Computed values

Q: What does r²SCAN give for Co2 Ge2 Sm1 [I4/mmm, no. 139]?
A: The Curie-Weiss temperature ΘCW (4f moments not included) is -257 K.

Task: estimate the r²SCAN+U result for Cu1 Ge4 Ho2 O12 [P-1, no. 2].
Answer: Curie-Weiss temperature ΘCW (4f moments not included) -0.71 K